- LaCrO3 (R-3c), +3% biaxial strain in the (10-10) plane, other dimensions held: PBEsol (remark: doubtful) mean electron effective mass 0.87 electron masses
- CuCrS2 (R3m): r2SCAN mean electron effective mass 2.40 electron masses
- Li2TaO3 (C2/m), atomic ordering with C2/m symmetry: PBEsol (remark: doubtful: the gap is so narrow that the bands may be inverted) mean electron effective mass 1.42 electron masses
- Al4B3N6P (R3m): N12 (remark: doubtful: the gap is so narrow that the bands may be inverted) mean electron effective mass 0.53 electron masses